YbAuSb [P63mc] by r2SCAN → occupied Sb 5s band center relative to the Fermi level -10.57 eV, occupation n_5p per Sb atom 3.7, occupied Sb 5p band center relative to the Fermi level -3.91 eV
rhombohedral PuAg₂NaBr₆ [#148] by r2SCAN+rVV10 → calculated Eg (direct) 1.10 eV, calculated band gap with SOC 0.96 eV
4BS (Pb₅O₈S), H at an interstitial site (Hᵢ), under the most favorable growth conditions for the defect by r2SCAN with HSE06 band edges (remark: further charges may be stable) → formation energy at the VBM for charge state +1 -1.49 eV, formation energy at the VBM for charge state -1 4.13 eV
Ba3ScRhO6 [R-3c], at 300 K by r2SCAN → κL,a 4.6 W/(m·K), lattice thermal conductivity along the b axis 4.6 W/(m·K), phonon thermal conductivity parallel to c 9.1 W/(m·K)
monoclinic Ag₂Sr₂F₇ [#12] by r2SCAN → pressure derivative of the band gap -6.4 meV/GPa, calculated ∂Eg/∂(ln V) 0.15 eV, calculated volume deformation potential of the minimum direct band gap 0.23 eV, relative change in magnetic moment per unit volumetric strain, (dM/M)/(dV/V) -0.17, bulk modulus B 23.3 GPa
tetragonal Hg₄MgTe₅ [#119], mobile electrons by r2SCAN+SOC (remark: The undoped crystal's own electrons and holes change the coefficient by 10 μV/K or more up to 10¹⁸ per cm³ at 300 K, up to 10¹⁸ at 600 K and up to 10¹⁹ at 900 K, and the second set's often at heavier doping and lower temperature too. Those values hang on the gap, and on giving electrons and holes the same relaxation time. r2SCAN can close a real gap. HSE06 gives these bands a gap of 0.22 eV) → highest power factor normalised by the relaxation time at 300 K 0.52 ×10¹⁰ W/(m K² s), highest power factor normalised by the relaxation time at 600 K 1.9 ×10¹⁰ W/(m K² s), highest power factor normalised by the relaxation time at 900 K 3.6 ×10¹⁰ W/(m K² s)
tetragonal Zn₅Ag₄Cu [#123] by r2SCAN → electronic density of states at the Fermi level N(EF) 0.25 per eV per atom
triclinic Pd₁₃S₂ (103) surface [#2] by RPBE → surface energy σ 0.81 J/m2
orthorhombic Pd₁₅FeO₁₆ [#69] by r2SCAN+U → average volume per atom 12.5 A^3/atom
CaIrF6 [Fm-3m] by r2SCAN → Nv at 300 K 1.1e+21 per cm³, energy offset ΔE to the next same-spin valence band 0.00 eV, ΔE to VB top of opposite spin 0.26 eV
tetragonal Ag₂PtNi [#99] by r2SCAN → maximum spin moment within an atomic sphere 0.90 μB
trigonal TiSi₃C₄ [#156] by mBEEF → mh* (harmonic average over directions) 0.708 m_e
orthorhombic LaCN₂F [#63] by r2SCAN → E_form -1.90 eV/atom
monoclinic CoGd₄Cl₅ [#12] by r2SCAN+rVV10 → c-axis hole mass mh,c 1.4 m_e, hole effective mass along [010] 1.6 m_e
monoclinic Bi₆In₃CaSr₂ [#12] by PBEsol (remark: without LO-TO splitting) → highest-frequency Γ mode without LO–TO splitting 148 cm-1
CuPdO3 [P-1] by r2SCAN shifted to the HSE06 gap → refractive index at 589 nm for light polarized at 34° to a 3.59, n (λ = 589 nm, E at 8° to b) 3.64, 589 nm refractive index for polarization 32° off the c-axis 3.65
AlIn on an a-ZrO₂ substrate by r2SCAN (remark: a learned potential made the glass; this method failed a lab check: effective work function on HfO₂) → effective metal work function 3.670 eV
La4Sb3Te [I4/mmm] by r2SCAN+rVV10 → volume-specific absorption cross-section σ_abs/V of a small sphere in H₂O (400–700 nm) 11 μm²/μm³, volume-specific absorption cross-section σ_abs/V of a small sphere in H₂O (700–1350 nm) 3.2 μm²/μm³
NbRu6Al5 [Immm] by r2SCAN → average volume per atom 13.7 A^3/atom
La3Au9Sn2 [Immm] by r2SCAN → interband ε2 at 3 eV 9.0, interband ε2 at 5 eV 6.6
ML GaSe/TiSe₂ interface by r2SCAN+rVV10 → unrelaxed work of separation W_sep 0.236 J/m2, vertical separation dz at the interface 3.468 angstrom, work function Φ of the contact 5.514 eV, vacuum level with the sheet relative to that without it -0.181 eV
rhombohedral Ni₄MgO₈ [#166], T = 600 K by r2SCAN+U → frequency ω at which the normalized cumulative κL reaches 50% 122 cm-1, frequency ω at which the normalized cumulative κL reaches 90% 282 cm-1
tetragonal Au₃La₄Sb₈ [#115] by r2SCAN+rVV10 → average interband ε₂ between 800 and 2500 nm 20
hexagonal Pt₄PrB (101̄1) surface [#191], terminated by a half-occupied layer of Pr over B by r2SCAN → outward shift δz of outer Pr atoms with respect to mid-slab -0.40 angstrom